Calculated properties

Crystal, Symmetry, Functional, Result
Sc₃HfNb₂P₆, C2/m, HSE06 hybrid DFT, volume of the unit cell (24 atoms) 416.9 Å³
DyAl₂PBr₆, Cmcm, r2SCAN+rVV10, volume of the unit cell 1353 Å³; number of formula units Z 4